Within r2SCAN+rVV10, Rb3S6U2Y in C2/m is found to have a local magnetic moment on Y of 0.04 μ_B and a local magnetic moment on U of 2.57 μ_B.
Within DFT (r2SCAN), CoLiN2Sr2 in P42/mnm is found to have a local magnetic moment on Co of 1.58 μ_B and a local magnetic moment on N of 0.14 μ_B.
Within DFT (r2SCAN), NiPd5Zn2 in Pbam is found to have a local magnetic moment on Ni of 1.18 μ_B.
Sr2EuMoO6 in C2/m was studied in DFT (r2SCAN), where its local magnetic moment on Eu equals 6.29 μ_B and its local magnetic moment on Mo equals 0.30 μ_B.
CoF9V2 in C2 was studied in r2SCAN+U, where its local magnetic moment on Co equals 2.63 μ_B and its local magnetic moment on V equals 1.17 μ_B.
Within DFT (r2SCAN), Cu3EuPd2 in P6/mmm is found to have a local magnetic moment on Eu of 6.67 μ_B and a local magnetic moment on Pd of -0.03 μ_B.
Within DFT (r2SCAN), Li4PdNp3S8 in C2/m is found to have a local magnetic moment on Pd of -0.04 μ_B.
Rb2Cu(H2P2O7)2·2H2O in P-1 was studied in r2SCAN+U, where its local magnetic moment on Cu equals 0.79 μ_B.
Within r2SCAN+U, Cu2MnO7Sr2Y in Ima2 is found to have a local magnetic moment on Mn of 3.23 μ_B.
Ce2PuRb3Se6 in C2/m was studied in r2SCAN+rVV10, where its local magnetic moment on Ce equals 1.02 μ_B and its local magnetic moment on Pu equals 4.83 μ_B.
Within DFT (r2SCAN), AuNbRhRu in Pmmm is found to have a local magnetic moment on Nb of -0.06 μ_B, a local magnetic moment on Ru of 0.22 μ_B, a local magnetic moment on Rh of 0.18 μ_B and a local magnetic moment on Au of 0.04 μ_B.
PbMnBr6 in P-31m was studied in r2SCAN+U+rVV10, where its local magnetic moment on Mn equals 3.60 μ_B and its local magnetic moment on Br equals -0.10 μ_B.
Within DFT (r2SCAN), GeMnNiRu in F-43m is found to have a local magnetic moment on Mn of 3.65 μ_B, a local magnetic moment on Ni of 0.80 μ_B and a local magnetic moment on Ru of 0.47 μ_B.
Within DFT (r2SCAN), CuSiF6 in P-1 is found to have a local magnetic moment on Cu of 0.81 μ_B.
Ca2NiCoN2 in P42/mnm was studied in DFT (r2SCAN), where its local magnetic moment on Ni equals -0.37 μ_B and its local magnetic moment on Co equals 1.20 μ_B.
Bi3CuGd5 in P63/mcm was studied in r2SCAN+rVV10, where its local magnetic moment on Cu equals 0.14 μ_B and its local magnetic moment on Bi equals -0.15 μ_B.
Rb3Pu2HfTe6 in C2/m was studied in r2SCAN+rVV10, where its local magnetic moment on Pu equals 5.22 μ_B and its local magnetic moment on Hf equals 0.13 μ_B.
MnPd2Zn in P4/mmm was studied in DFT (r2SCAN), where its local magnetic moment on Mn equals 4.20 μ_B and its local magnetic moment on Pd equals 0.22 μ_B.
Cr3O8Te in P63mc was studied in r2SCAN+U, where its local magnetic moment on Cr equals 2.21 μ_B.
Within r2SCAN+U, Cr3GaMn2O8 in R-3m is found to have a local magnetic moment on Mn of 4.03 μ_B and a local magnetic moment on Cr of -2.44 μ_B.
Sc5HfAl2 in Pbam was studied in DFT (r2SCAN), where its local magnetic moment on Hf equals 0.47 μ_B and its local magnetic moment on Al equals -0.05 μ_B.
CoIrO6Yb2 in C2/m was studied in r2SCAN+U, where its local magnetic moment on Yb equals 0.74 μ_B, its local magnetic moment on Co equals -2.48 μ_B and its local magnetic moment on Ir equals 0.59 μ_B.
Within DFT (r2SCAN), Ca6InO8 in Fm-3m is found to have a local magnetic moment on In of 0.03 μ_B.
GaMn2Nb in Fm-3m was studied in DFT (r2SCAN), where its local magnetic moment on Mn equals 3.42 μ_B, its local magnetic moment on Nb equals -0.98 μ_B and its local magnetic moment on Ga equals -0.06 μ_B.
Within DFT (r2SCAN), AmNbO6Sr2 in P21/c is found to have a local magnetic moment on Am of 5.34 μ_B and a local magnetic moment on Nb of 0.04 μ_B.
MnNiRhPt in Pmmm was studied in DFT (r2SCAN), where its local magnetic moment on Ni equals 0.85 μ_B and its local magnetic moment on Pt equals 0.18 μ_B.
Within DFT (r2SCAN), IrSc2Y in Cmcm is found to have a local magnetic moment on Y of 0.10 μ_B and a local magnetic moment on Sc of 0.14 μ_B.
Within DFT (r2SCAN), CrFeCo2 in P4/mmm is found to have a local magnetic moment on Cr of -2.96 μ_B, a local magnetic moment on Fe of 2.70 μ_B and a local magnetic moment on Co of 1.33 μ_B.
AgF12Rh2 in P-1 was studied in r2SCAN+rVV10, where its local magnetic moment on Ag equals 0.52 μ_B and its local magnetic moment on Rh equals 0.98 μ_B.
CoCu3Sc4 in P4/mmm was studied in DFT (r2SCAN), where its local magnetic moment on Co equals 1.33 μ_B.
Ce3LiPa3S8 in R-3m was studied in DFT (r2SCAN), where its local magnetic moment on Ce equals 0.96 μ_B and its local magnetic moment on Pa equals 0.90 μ_B.
Co6FeZr2 in C2/m was studied in DFT (r2SCAN), where its local magnetic moment on Zr equals -0.37 μ_B and its local magnetic moment on Fe equals 2.63 μ_B.